First-principles data

Cr2Tl (I4/mmm) by PET-OMat-S (machine-learned potential) -> single-crystal elastic constant C44 52.63 GPa, Voigt-Reuss-Hill Poisson ratio ν_VRH 0.308, v_L (polycrystal) 3.810 km s⁻¹, speed of sound (shear waves, polycrystal) 2.005 km s⁻¹, Debye temperature (elastic) 261.0 K
ordered PbZnS1.5Se0.5 (R-3m) by PET-OMAD-S (machine-learned potential) -> single-crystal elastic constant C44 38.16 GPa, Voigt-Reuss-Hill Poisson ratio ν_VRH 0.325, v_L (polycrystal) 3.832 km s⁻¹, speed of sound (shear waves, polycrystal) 1.949 km s⁻¹, Debye temperature (elastic) 236.3 K
La2MnO2 (I4/mmm) by PET-OMat-S (machine-learned potential) (remark: not the ground state; doubtful: it relaxed to a cell whose proportions differ from the given one's by over 8%) -> single-crystal elastic constant C44 22.39 GPa, Voigt-Reuss-Hill Poisson ratio ν_VRH 0.205, v_L (polycrystal) 3.624 km s⁻¹, speed of sound (shear waves, polycrystal) 2.208 km s⁻¹, Debye temperature (elastic) 249.9 K
AgHf2In (P4/mmm) by PET-OMat-S (machine-learned potential) -> single-crystal elastic constant C44 65.99 GPa, Voigt-Reuss-Hill Poisson ratio ν_VRH 0.329, v_L (polycrystal) 3.701 km s⁻¹, speed of sound (shear waves, polycrystal) 1.870 km s⁻¹, Debye temperature (elastic) 227.8 K
CGe7Sn4 (P3m1) by PET-OMat-S (machine-learned potential) -> single-crystal elastic constant C44 21.46 GPa, Voigt-Reuss-Hill Poisson ratio ν_VRH 0.310, empirically predicted hardness H_V 3.120 GPa, v_L (polycrystal) 3.756 km s⁻¹, speed of sound (shear waves, polycrystal) 1.972 km s⁻¹, Debye temperature (elastic) 221.9 K
ScAl4As5 (I-4) by MACE-MPA-0 (machine-learned potential) -> single-crystal elastic constant C44 28.19 GPa, Voigt-Reuss-Hill Poisson ratio ν_VRH 0.369, v_L (polycrystal) 5.237 km s⁻¹, speed of sound (shear waves, polycrystal) 2.385 km s⁻¹, Debye temperature (elastic) 276.0 K
F2SSr2 (P-3m1) by PET-MAD-S 1.6+D3(BJ) (machine-learned potential) -> single-crystal elastic constant C44 40.57 GPa, Voigt-Reuss-Hill Poisson ratio ν_VRH 0.260, v_L (polycrystal) 5.281 km s⁻¹, speed of sound (shear waves, polycrystal) 3.010 km s⁻¹, Debye temperature (elastic) 363.7 K
Ga2S2Se2Zn (P-42m) by SevenNet-l3i5 (machine-learned potential) -> single-crystal elastic constant C44 31.41 GPa, Voigt-Reuss-Hill Poisson ratio ν_VRH 0.273, v_L (polycrystal) 4.193 km s⁻¹, speed of sound (shear waves, polycrystal) 2.344 km s⁻¹, Debye temperature (elastic) 272.6 K
C6HfNb3Ta2 (P3m1) by MACE-MPA-0 (machine-learned potential) -> single-crystal elastic constant C44 223.8 GPa, Voigt-Reuss-Hill Poisson ratio ν_VRH 0.256, v_L (polycrystal) 7.500 km s⁻¹, speed of sound (shear waves, polycrystal) 4.295 km s⁻¹, Debye temperature (elastic) 629.6 K
Ni2Sc3Zn (P4/mmm) by DFT (PBEsol) -> single-crystal elastic constant C44 49.92 GPa, Voigt-Reuss-Hill Poisson ratio ν_VRH 0.300, v_L (polycrystal) 5.588 km s⁻¹, speed of sound (shear waves, polycrystal) 2.986 km s⁻¹, Debye temperature (elastic) 393.4 K
AuInZn (F-43m) by DFT (PBEsol) -> single-crystal elastic constant C44 16.94 GPa, direction-averaged ω_p 8.480 eV, mean ρ_0 × λ over crystal directions 9.003 10⁻¹⁶ Ω m², Voigt-Reuss-Hill Poisson ratio ν_VRH 0.425, v_L (polycrystal) 3.222 km s⁻¹, speed of sound (shear waves, polycrystal) 1.163 km s⁻¹
Li2CaMgI6 (R3) by SevenNet-l3i5 (machine-learned potential) -> single-crystal elastic constant C44 8.92 GPa, Voigt-Reuss-Hill Poisson ratio ν_VRH 0.322, v_L (polycrystal) 2.810 km s⁻¹, speed of sound (shear waves, polycrystal) 1.440 km s⁻¹, Debye temperature (elastic) 148.1 K
LaNRh2Si2 (I4/mmm) by SevenNet-l3i5 (machine-learned potential) -> single-crystal elastic constant C44 31.58 GPa, Voigt-Reuss-Hill Poisson ratio ν_VRH 0.398, v_L (polycrystal) 5.572 km s⁻¹, speed of sound (shear waves, polycrystal) 2.298 km s⁻¹, Debye temperature (elastic) 305.8 K
Ba2CaH6 (Fm-3m) by DFT (PBEsol) -> single-crystal elastic constant C44 15.21 GPa, Voigt-Reuss-Hill Poisson ratio ν_VRH 0.213, v_L (polycrystal) 3.760 km s⁻¹, speed of sound (shear waves, polycrystal) 2.271 km s⁻¹, Debye temperature (elastic) 296.2 K
Al3As2CuSe2 (P-4m2) by MACE-MPA-0 (machine-learned potential) -> single-crystal elastic constant C44 40.16 GPa, Voigt-Reuss-Hill Poisson ratio ν_VRH 0.311, v_L (polycrystal) 5.177 km s⁻¹, speed of sound (shear waves, polycrystal) 2.708 km s⁻¹, Debye temperature (elastic) 318.0 K
Ca2Ag8ZnHg (P-6m2) by PET-MAD-S 1.6 (machine-learned potential) -> single-crystal elastic constant C44 23.67 GPa, Voigt-Reuss-Hill Poisson ratio ν_VRH 0.328, v_L (polycrystal) 3.541 km s⁻¹, speed of sound (shear waves, polycrystal) 1.794 km s⁻¹, Debye temperature (elastic) 217.2 K